Simulation summary

DFT (r2SCAN) gives Lu7Nb8VC16 (P-1) a cell volume V (Z = 1) of 391.0 Å³. DFT (r2SCAN) gives NaAgPuS3 (P2_1/m) a conventional cell volume of 284.5 Å³ and a number of atoms in the cell of 12. vdW-DF3-opt1 gives Li3MgRh4Zn4 (Cm) a unit-cell volume of 319.2 Å³ and a number of atoms in the cell of 24. AM05 predicts that β-NbNO has a cell volume V of 126.3 Å³ and a number of formula units Z of 4. r²SCAN+rVV10 gives Pb3Zn2Se5 (R3m) a conventional cell volume (hexagonal axes, 30 atoms) of 813.1 Å³. rev-vdW-DF2 predicts that PbZnS2 (P3m1) has a unit cell volume (Z = 1) of 104.6 Å³. SevenNet-0+D3(BJ) (machine-learned potential) gives In5AsSb4 (Imm2) a unit cell volume of 672.7 Å³, a number of formula units Z of 2 and a volume per atom of 33.64 Å³. DFT (LDA) gives Mg3NF3 (Pm-3m) a unit cell volume (7 atoms) of 71.84 Å³.